First-principles data

Calculations on Ca2HfSnO6 (P21/c) with r²SCAN yield an average QTAIM atomic volume of Ca of 11.7 Å³, an average QTAIM atomic volume of Hf of 9.8 Å³, an average QTAIM atomic volume of Sn of 9.7 Å³ and an average QTAIM atomic volume of O of 13.8 Å³.